Simulation summary

La3YO (space group Pm-3m) | r2SCAN+rVV10 | free-carrier plasma frequency 4.00 eV | square root of the mean-square Fermi velocity 4.67 ×10⁵ m/s | resistivity–mean free path product (ρλ) 15.4 ×10⁻¹⁶ Ω m²